Calculated properties

| crystal | space group | method | result |
|---|---|---|---|
| BaTl2S2Se2 | Cccm | MACE-MPA-0 (machine-learned potential) | cell volume (Z = 4) 889.4 Å³ |
| Ag$_2$Ga$_2$S$_3$Te | No. 5 | MACE-MPA-0 (machine-learned potential) | unit cell volume 390.1 Å³; number of formula units Z 2 |